DFT results

Calculations on BaSiO3 (R-3m) with r²SCAN yield a vibrational contribution to the entropy at 50 K of 5.5 J/(mol K), a vibrational contribution to the entropy at 100 K of 21.0 J/(mol K), a vibrational contribution to the entropy at 200 K of 56.5 J/(mol K), a vibrational contribution to the entropy at 298 K of 88.5 J/(mol K), a vibrational contribution to the entropy at 600 K of 161.0 J/(mol K) and a vibrational contribution to the entropy at 1000 K of 221.0 J/(mol K). When BaSiO3 (P212121) is measured, the standard entropy is 104.6 J/(mol K) (298 K). With PBEsol+DMFT, we obtain for hexagonal Zr₃NbMg₂C₂ (P6̄m2) a Sommerfeld coefficient of 16.040 mJ/(mol K²). Calculations on rhombohedral SrCuF₆ (R3̄m) with PBEsol+DMFT yield a Sommerfeld coefficient of 29.408 mJ/(mol K²). Calculations on orthorhombic Sc₃Cu₃Zn₈ (Immm) with r²SCAN yield an energy above the convex hull of 44 meV per atom, an energy of cohesion of 2.82 eV per atom, a N(EF) of 0.58 per eV per atom, an unenhanced Sommerfeld coefficient γ of 19.2 mJ/(mol K²) and a density of 6.53 g/cm³. Calculations on NiBe (Pm-3m) with r²SCAN yield a vibrational contribution to the entropy at 50 K of 1.0 J/(mol K), a vibrational contribution to the entropy at 100 K of 6.4 J/(mol K), a vibrational contribution to the entropy at 200 K of 21.4 J/(mol K), a vibrational contribution to the entropy at 298 K of 35.2 J/(mol K), a vibrational contribution to the entropy at 600 K of 65.4 J/(mol K) and a vibrational contribution to the entropy at 1000 K of 89.8 J/(mol K). Calculations on hexagonal Mg₆PdIn₂ (P6̄2m) with r²SCAN yield an energy above the convex hull of 0.0 meV per atom, an energy of cohesion of 2.41 eV per atom, a N(EF) of 0.39 per eV per atom, an unenhanced Sommerfeld coefficient γ of 8.19 mJ/(mol K²) and a density of 4.22 g/cm³. With r2SCAN+rVV10, we obtain for α-MoO₃ (Pnma) a vibrational contribution to the entropy at 50 K of 5.2 J/(mol K), a vibrational contribution to the entropy at 100 K of 18.4 J/(mol K), a vibrational contribution to the entropy at 200 K of 48.8 J/(mol K), a vibrational contribution to the entropy at 298 K of 74.8 J/(mol K), a vibrational contribution to the entropy at 600 K of 132.0 J/(mol K) and a vibrational contribution to the entropy at 1000 K of 179.2 J/(mol K). Experimentally, MoO3 (Pnma) has a standard entropy of 77.74 J/(mol K) (298.15 K). With r2SCAN+rVV10, we obtain for AgCuCdGeSe4 (I-4) a constant-volume heat capacity (Cv, 50 K) of 81.6 J/(mol K), a constant-volume heat capacity (Cv, 100 K) of 141.6 J/(mol K), a constant-volume heat capacity (Cv, 200 K) of 180.8 J/(mol K), a constant-volume heat capacity (Cv, 298 K) of 190.4 J/(mol K), a constant-volume heat capacity (Cv, 600 K) of 197.6 J/(mol K) and a constant-volume heat capacity (Cv, 1000 K) of 198.4 J/(mol K). Calculations on monoclinic TiWS₂Se₂ (Cm) with PBEsol+DMFT yield a Sommerfeld coefficient of 7.320 mJ/(mol K²). Calculations on the (001) tetragonal RhPt surface (P4/nmm) (d_slab = 7.7 Å) with PBEsol+DMFT yield a Sommerfeld coefficient of 7.750 mJ/(mol K²). With PBEsol+DMFT, we obtain for cubic Ti₈CN (Fm3̄m) a Sommerfeld coefficient of 42.02 mJ/(mol K²). Calculations on monoclinic Ca₅SnSe₆ (C2/m) with r2SCAN+rVV10 yield a vibrational contribution to the entropy at 50 K of 48 J/(mol K), a vibrational contribution to the entropy at 100 K of 158 J/(mol K), a vibrational contribution to the entropy at 200 K of 329 J/(mol K), a vibrational contribution to the entropy at 298 K of 442 J/(mol K), a vibrational contribution to the entropy at 600 K of 646 J/(mol K) and a vibrational contribution to the entropy at 1000 K of 797 J/(mol K).